Calculated properties

[PET-OMat-S (machine-learned potential)] Lu3Sc5Se (P-62m): cell volume (9 atoms) = 223.4 Å³